Computed values

## cubic PbSe(110) with a cubic CdSe(110) overlayer
r2SCAN+rVV10 with HSE06 band edges results
barrier height for holes going from CdSe to PbSe: -0.982 eV

## Ni$_{2}$Al (space group #36)
hybrid DFT (HSE06) results
frequency of the lowest Γ-point optical mode (negative values denote imaginary frequencies): 82.09 1/cm

## Mg$_{2}$CdBe$_{2}$Te$_{5}$ (space group #9)
r2SCAN+rVV10, without spin-orbit coupling, over all directions results
conduction-band effective mass: 0.54 mₑ

## c-boron nitride, defect pair of Mg incorporated on the B sublattice and C incorporated on the N sublattice
PBE0 results
binding energy E$_{b}$ (C$_{\mathrm{N}}$ (q = +1) + Mg$_{\mathrm{B}}$ (q = 0) → (C$_{\mathrm{N}}$-Mg$_{\mathrm{B}}$) (q = +1), positive = bound): 1.54 eV
binding energy E$_{b}$ (C$_{\mathrm{N}}$ (q = 0) + Mg$_{\mathrm{B}}$ (q = 0) → (C$_{\mathrm{N}}$-Mg$_{\mathrm{B}}$) (q = 0), positive = bound): 1.81 eV
binding energy E$_{b}$ (C$_{\mathrm{N}}$ (q = 0) + Mg$_{\mathrm{B}}$ (q = -1) → (C$_{\mathrm{N}}$-Mg$_{\mathrm{B}}$) (q = -1), positive = bound): 0.79 eV
binding energy E$_{b}$ (C$_{\mathrm{N}}$ (q = -1) + Mg$_{\mathrm{B}}$ (q = -1) → (C$_{\mathrm{N}}$-Mg$_{\mathrm{B}}$) (q = -2), positive = bound): -2.33 eV